Calculations on YZrTe4 (P2/m) with r2SCAN+rVV10 yield a bulk modulus of 28 GPa.
Calculations on tetragonal ordered ZnGe0.5Si0.5P2 (I-4) with LDA yield a c33 of 144.4 GPa, a c44 of 73.68 GPa, an isotropic Poisson ratio (VRH) of 0.245, a longitudinal sound speed in the polycrystalline material of 6.561 km s⁻¹, a v_t (polycrystal) of 3.814 km s⁻¹ and a Debye temperature (elastic) of 474.4 K.
With r²SCAN, we obtain for trigonal Ca3Al4Si6 (P-3m1) a rigidity modulus of 43.7 GPa, a modulus of elasticity in tension of 107 GPa, a Poisson ratio (ν) of 0.23, a density ρ of 2.41 g/cm³, a bulk modulus (K) of 63.2 GPa and a universal elastic anisotropy index of 0.42.
Experiment gives PtAl2 (Fm-3m) a superconducting temperature of 0.55 K. With PBEsol with spin–orbit coupling, we obtain for fluorite-type PtAl2 (Fm-3m) a λ of 0.40, a percentage of the electron-phonon coupling constant λ from the three lowest branches of 58 %, a superconducting critical temperature T_c of 0.27 K, a T_c^aniso of 0.28 K, a Tc (McMillan) of 0.36 K and a superconducting transition temperature from the Allen–Dynes formula of 0.36 K.